When defect chalcopyrite ZnGa2Se4 (I-4) (at 600 K) is calculated with r2SCAN meta-GGA, the intragrain lattice thermal conductivity along a for a grain size of 100 nm is 2.3 W/(m·K), the phonon thermal conductivity in the b direction inside one 100 nm grain is 2.3 W/(m·K) and the lattice thermal conductivity along the c axis within a single 100 nm grain is 3.0 W/(m·K).

We ran DFT (PBEsol) on Cs2PtCl2Br2 (Pmm2) (-2% biaxial strain in the (001) plane) and found that its lowest ω_opt(Γ) (< 0 if imaginary) is 50.70 cm⁻¹, its average high-frequency dielectric constant is 2.930 and its n_∞ (orientational average) is 1.712.

We ran r2SCAN+SOC on Na4(AsO4)(OH) (Pnma) and found that its SOC-induced valence-band spin splitting is 0.00 meV, its VB spin-splitting coefficient α is 0.00 eV Å, its spin-splitting energy ΔE (CB) is 0.00 meV and its coefficient α of the linear-in-k spin splitting in the conduction band is 0.00 eV Å.

When CaZnMn(AsO4)2(OH)·H2O (P1) is calculated with r2SCAN+U, the magnitude of C_Q(Zn) is 10.6 MHz, the highest nuclear quadrupole resonance frequency of zinc is 2.97 MHz, the Mn-site V_zz is -3.73 ×10²¹ V/m², the Mn-site field-gradient asymmetry parameter is 0.14, the magnitude of C_Q(Mn) is 29.8 MHz and the highest nuclear quadrupole resonance frequency of manganese is 8.89 MHz.